Calculated properties

According to r²SCAN, Ba₄PtTi₂O₁₀ (Cmce, #64) has a pressure coefficient of the band gap dE_g/dP of 11.4 meV/GPa, a calculated derivative of the band gap with respect to ln V of -1.16 eV, a calculated dE_g^dir/d ln V of -0.87 eV and a bulk modulus of 102 GPa. According to AM05, CaGa₂As₂O₇ (R32, #155) has a calculated maximum bandgap in the neighbourhood of the Fermi energy of 3.935 eV and a calculated E_LUMO − E_HOMO of 3.935 eV. At the r²SCAN+rVV10 level, C₁₈H₁₃NO (C2/c, #15) shows a Pugh's ratio B/G of 2.85, a longitudinal speed of sound of 3.54 km/s, a speed of sound (transverse waves) of 1.73 km/s, an average speed of sound of 1.94 km/s, a θ_Debye of 275 K and a minimum lattice contribution to the thermal conductivity of 0.88 W/m-K. According to HSE, Pa₆PS₅ (C2/m, #12) has a largest sphere-integrated Pa moment magnitude of 0.81 μB. At the r²SCAN+U level, Li₃Fe₂Cl₈ (C2/m, #12) shows an E_form of -1.50 eV atom⁻¹. At the r²SCAN+D3(BJ) level, C₉H₉ClO₃ (P2₁, #4) (at 1 GPa) shows a harmonic average of the effective mass of holes over crystal directions of 2.247 m_0. According to r²SCAN, Y₃Mo₂N₆ (I4/mmm, #139) has an electronic DOS at the Fermi energy of 0.33 per eV per atom. According to r²SCAN+U, KCrV₂O₇ (P2/c, #13) (at 300 K) has a phonon frequency below which 50% of the heat is carried of 70 cm⁻¹ and a phonon frequency below which 90% of the heat is carried of 308 cm⁻¹. At the r²SCAN level, RbSnTe₂F (P2₁/m, #11) (on the lattice of RbSnSe2F) shows a calculated bandgap energy of 0.00 eV. According to r²SCAN with HSE06 band edges, α-FeSi₂ on top of zinc oxide (0001) (remark: this method failed its lab check) has a φBn of -0.22 eV and a φBp of 2.71 eV. At the r²SCAN+U level, CaBiFeTiO₆ (R3, #146) shows a bulk modulus of 144 GPa. According to PBE0, the germanium–titanium complex (Ge_{Si}–Ti_{Si}) in β-trisilicon tetranitride (remark: Ge_Si–Ti_Si(-3) has rearranged away from the named sites; some electrons of Ge_Si–Ti_Si(-3) may be the host's own) has a complex binding energy (Ge_{Si}²⁻ + Ti_{Si}⁻ -> (Ge_{Si}-Ti_{Si})³⁻, energy cost of separating the pair) of -0.59 eV. At the a search for surface states (r²SCAN) level, InAl2As3 (Cmc21) (remark: may differ on a face or cut of like energy) shows a calculated total extent of surface states into the band gap of 0.05 eV, a calculated extension of filled surface states into the gap from the valence band edge of 0.00 eV and a calculated energy depth to which empty surface states extend into the bandgap of 0.05 eV. At the r²SCAN+rVV10 with HSE06 band edges level, a hydrogen interstitial defect in Sr₂ZnP₂ (Ibam, #72) (in the growth that favours it most) shows a formation energy E_f of the defect with charge +1 for a Fermi level at the top of the valence band of 0.45 eV and a formation energy E_f of the defect with charge -1 for a Fermi level at the top of the valence band of 2.17 eV. At the DFT-LDA level, the (110) facet of Bi₃InTe₆ (Cmc2₁, #36) (9.6 Å film) shows a calculated bandgap energy of 0.85 eV. According to r²SCAN, BaSr19 (P4/mmm) has an average Bader charge of Ba of 0.47 e and an average Bader charge of Sr of -0.02 e. At the r²SCAN level, Ca₃Sn₂O₇ (Cmc2₁, #36) shows a Pugh's ratio B/G of 2.07, a longitudinal speed of sound of 6.96 km/s, a speed of sound (transverse waves) of 3.77 km/s, an average speed of sound of 4.21 km/s, a θ_Debye of 532 K and a minimum lattice contribution to the thermal conductivity of 1.5 W/m-K. At the r²SCAN+U+rVV10 level, MoOF₂ (Immm, #71) shows an average Bader charge of Mo of 2.46 e, an average Bader charge of O of -1.03 e and an average Bader charge of F of -0.71 e. At the r²SCAN, for the best-conducting or the mean polarisation level, L12 MnNi₃ (Pm3̄m, #221) (remark: above a zero of ε1 at 1.66 eV that is too damped to count) shows an Epl of the lowest plasmon mode (best-conducting or average polarization) of 7.74 eV. At the LC-ωPBE level, Sr4Te3 (R-3m) (at 1.5 GPa) shows a mean atomic volume of 38.8 Å3/atom. According to r²SCAN+rVV10, InAlSb₂ (I4̄2d, #122) has an average self-force constant of In of 115 N/m, an average self-force constant of Al of 130 N/m and an average self-force constant of Sb of 140 N/m. At the GFN1-xTB (tight binding) level, PbGe3Si14C2 (Pm) (+2% biaxial strain in the (100) plane, other dimensions held) shows a calculated bandgap energy of 0.00 eV. According to r²SCAN+rVV10, nickel monoaluminide (110)/yttrium oxyfluoride (0001) has an interfacial separation of 2.07 Å. According to r²SCAN, Sr2PdGe (Amm2) has a real part of the dielectric constant at a wavelength of 633 nm of 0.45 and an imaginary dielectric function ε2(633 nm) of 12.